| Formula | Symmetry | Functional | Cell volume per atom [A^3/atom] |
|---|---|---|---|
| Fr₂MoF₆ | I4/mmm | r²SCAN+U | 22.4 |
| LiBaAs | P-6m2 | r²SCAN+rVV10 | 26.8 |